Computed values

r2SCAN+U run on Ba5Mo2Tc2O15 (P-3m1) finished: density = 6.64 g/cm³
r2SCAN run on Ca2ZnGe (Pmn21) finished: density = 3.58 g/cm³, signed distance to the hull of all other phases (positive above) = 67 meV/atom, cohesive energy per atom = 2.91 eV per atom, DOS at EF = 0.20 per eV per atom
r2SCAN+rVV10 run on B₂Li₅ (R-3m, rhombohedral) finished: density = 0.87 g/cm³, cohesive energy per atom = 3.05 eV per atom, DOS at EF = 0.30 per eV per atom
r2SCAN+rVV10 run on Hg3Cd6S8 (C2) finished: density = 5.93 g/cm³, signed distance to the hull of all other phases (positive above) = 26 meV/atom, cohesive energy per atom = 2.63 eV per atom
r2SCAN run on AgCsF₄ (I4/mcm, tetragonal) finished: density = 4.24 g/cm³, signed distance to the hull of all other phases (positive above) = 26 meV/atom, cohesive energy per atom = 3.08 eV per atom
r2SCAN+rVV10 run on ordered Mg₀.₇₅Cd₀.₂₅S (Pmmm, orthorhombic) finished: density = 3.57 g/cm³, signed distance to the hull of all other phases (positive above) = 28 meV/atom, cohesive energy per atom = 3.83 eV per atom
r2SCAN+rVV10 run on Rb2PtC2 (P-3m1) finished: density = 5.05 g/cm³, cohesive energy per atom = 4.77 eV per atom
r2SCAN run on Au₂Ba₅O₈ (I4/mmm, tetragonal) finished: density = 7.63 g/cm³, signed distance to the hull of all other phases (positive above) = -20 meV/atom, cohesive energy per atom = 4.77 eV per atom